First-principles data

CaLa$_3$Si$_8$ (space group #115) by r2SCAN → energy above hull (E$_{hull}$) 3 meV per atom, cohesive energy of the solid 4.90 eV/atom, density of states at the Fermi level 0.38 per eV per atom, bare electronic specific heat coefficient γ 10.7 mJ/(mol K²), density 4.36 g cm⁻³
PdTi$_3$S$_6$ (space group #163) by r2SCAN → energy above hull (E$_{hull}$) 0.0 meV per atom, cohesive energy of the solid 4.97 eV/atom, density of states at the Fermi level 0.29 per eV per atom, bare electronic specific heat coefficient γ 6.8 mJ/(mol K²), density 4.06 g cm⁻³
Ti$_5$PtSb$_2$ (space group #140) by r2SCAN → energy above hull (E$_{hull}$) 9 meV per atom, cohesive energy of the solid 4.95 eV/atom, density of states at the Fermi level 0.77 per eV per atom, bare electronic specific heat coefficient γ 14.48 mJ/(mol K²), density 7.85 g cm⁻³, formation energy per atom including spin-orbit coupling -0.674 eV/atom
Y12ScIn3 (space group P4/mmm) by r2SCAN → energy above hull (E$_{hull}$) 54 meV per atom, cohesive energy of the solid 4.02 eV/atom, density of states at the Fermi level 0.83 per eV per atom, bare electronic specific heat coefficient γ 31.4 mJ/(mol K²), density 5.10 g cm⁻³
Ti$_2$CoAl$_3$ (space group #194) by r2SCAN → energy above hull (E$_{hull}$) 51 meV per atom, cohesive energy of the solid 4.61 eV/atom, density of states at the Fermi level 0.44 per eV per atom, bare electronic specific heat coefficient γ 6.18 mJ/(mol K²), density 4.42 g cm⁻³
Sr$_3$Au$_5$ (space group #63) by r2SCAN → energy above hull (E$_{hull}$) 3 meV per atom, cohesive energy of the solid 3.61 eV/atom, density of states at the Fermi level 0.33 per eV per atom, bare electronic specific heat coefficient γ 6.16 mJ/(mol K²), density 9.84 g cm⁻³, formation energy per atom including spin-orbit coupling -0.790 eV/atom
Hf2Ti3In2 (space group C2/m) by r2SCAN → energy above hull (E$_{hull}$) 62 meV per atom, cohesive energy of the solid 4.66 eV/atom, density of states at the Fermi level 0.64 per eV per atom, bare electronic specific heat coefficient γ 10.50 mJ/(mol K²), density 8.67 g cm⁻³, formation energy per atom including spin-orbit coupling -0.149 eV/atom
Sr$_2$Pt$_2$GaSn$_3$ (space group #8) by r2SCAN → energy above hull (E$_{hull}$) 28 meV per atom, cohesive energy of the solid 4.24 eV/atom, density of states at the Fermi level 0.36 per eV per atom, bare electronic specific heat coefficient γ 6.72 mJ/(mol K²), density 8.47 g cm⁻³, formation energy per atom including spin-orbit coupling -0.776 eV/atom
Sc$_2$ZrAu$_6$ (space group #12) by r2SCAN → energy above hull (E$_{hull}$) 92 meV per atom, cohesive energy of the solid 4.52 eV/atom, density of states at the Fermi level 0.34 per eV per atom, bare electronic specific heat coefficient γ 7.29 mJ/(mol K²), density 13.45 g cm⁻³, formation energy per atom including spin-orbit coupling -0.735 eV/atom
Y$_3$Bi$_2$As (space group #139) by r²SCAN+rVV10 → energy above hull (E$_{hull}$) 51 meV per atom, cohesive energy of the solid 4.85 eV/atom, density of states at the Fermi level 0.12 per eV per atom, bare electronic specific heat coefficient γ 1.62 mJ/(mol K²), density 7.27 g cm⁻³, formation energy per atom including spin-orbit coupling -1.311 eV/atom
Ni$_6$AlSi (space group #123) by r2SCAN → energy above hull (E$_{hull}$) 42 meV per atom, cohesive energy of the solid 4.91 eV/atom, density of states at the Fermi level 0.63 per eV per atom, bare electronic specific heat coefficient γ 11.84 mJ/(mol K²), density 7.88 g cm⁻³
Li2AuCd2 (space group C2/m) by r2SCAN → energy above hull (E$_{hull}$) 7 meV per atom, cohesive energy of the solid 2.11 eV/atom, density of states at the Fermi level 0.29 per eV per atom, bare electronic specific heat coefficient γ 3.45 mJ/(mol K²), density 8.18 g cm⁻³, formation energy per atom including spin-orbit coupling -0.371 eV/atom
PdAl$_5$ (space group #140) by r2SCAN → energy above hull (E$_{hull}$) 30 meV per atom, cohesive energy of the solid 3.98 eV/atom, density of states at the Fermi level 0.20 per eV per atom, bare electronic specific heat coefficient γ 2.82 mJ/(mol K²), density 3.98 g cm⁻³
Sc$_6$MnRh$_5$ (space group #71) by r2SCAN → energy above hull (E$_{hull}$) 31 meV per atom, cohesive energy of the solid 5.43 eV/atom, density of states at the Fermi level 0.38 per eV per atom, bare electronic specific heat coefficient γ 10.8 mJ/(mol K²), density 6.83 g cm⁻³
Sc$_2$SiC (space group #15) by r2SCAN → energy above hull (E$_{hull}$) 86 meV per atom, cohesive energy of the solid 5.74 eV/atom, density of states at the Fermi level 0.11 per eV per atom, bare electronic specific heat coefficient γ 1.04 mJ/(mol K²), density 3.24 g cm⁻³
Ba$_6$MgCu$_2$ (space group #71) by r2SCAN → energy above hull (E$_{hull}$) 52 meV per atom, cohesive energy of the solid 2.40 eV/atom, density of states at the Fermi level 0.69 per eV per atom, bare electronic specific heat coefficient γ 14.76 mJ/(mol K²), density 4.11 g cm⁻³
Pd$_3$AgB (space group #221) by r2SCAN → energy above hull (E$_{hull}$) 40 meV per atom, cohesive energy of the solid 4.45 eV/atom, density of states at the Fermi level 0.09 per eV per atom, bare electronic specific heat coefficient γ 1.05 mJ/(mol K²), density 10.12 g cm⁻³
Ba$_3$MgO (space group #221) by r²SCAN+rVV10 → energy above hull (E$_{hull}$) 51 meV per atom, cohesive energy of the solid 3.43 eV/atom, density of states at the Fermi level 0.45 per eV per atom, bare electronic specific heat coefficient γ 5.30 mJ/(mol K²), density 4.35 g cm⁻³
La$_2$GeSi$_2$ (space group #63) by r2SCAN → energy above hull (E$_{hull}$) 16 meV per atom, cohesive energy of the solid 5.01 eV/atom, density of states at the Fermi level 0.49 per eV per atom, bare electronic specific heat coefficient γ 5.85 mJ/(mol K²), density 5.65 g cm⁻³
TiTaNbMo (space group #44) by r2SCAN → energy above hull (E$_{hull}$) 21 meV per atom, cohesive energy of the solid 6.26 eV/atom, density of states at the Fermi level 1.03 per eV per atom, bare electronic specific heat coefficient γ 9.76 mJ/(mol K²), density 10.17 g cm⁻³, formation energy per atom including spin-orbit coupling -0.084 eV/atom
RhCuZn6 (space group Pmm2) by r2SCAN → energy above hull (E$_{hull}$) 32 meV per atom, cohesive energy of the solid 2.49 eV/atom, density of states at the Fermi level 0.27 per eV per atom, bare electronic specific heat coefficient γ 5.12 mJ/(mol K²), density 8.70 g cm⁻³
Sc2Ir2Ga (space group Immm) by r2SCAN → energy above hull (E$_{hull}$) 52 meV per atom, cohesive energy of the solid 5.99 eV/atom, density of states at the Fermi level 0.44 per eV per atom, bare electronic specific heat coefficient γ 5.20 mJ/(mol K²), density 10.22 g cm⁻³, formation energy per atom including spin-orbit coupling -0.954 eV/atom
Fe$_6$ZnAl (space group #38) by r2SCAN → energy above hull (E$_{hull}$) 43 meV per atom, cohesive energy of the solid 4.20 eV/atom, density of states at the Fermi level 0.51 per eV per atom, bare electronic specific heat coefficient γ 9.60 mJ/(mol K²), density 7.28 g cm⁻³
YMgPd$_5$As$_2$ (space group #123) by r2SCAN → energy above hull (E$_{hull}$) 56 meV per atom, cohesive energy of the solid 4.32 eV/atom, density of states at the Fermi level 0.26 per eV per atom, bare electronic specific heat coefficient γ 5.40 mJ/(mol K²), density 8.67 g cm⁻³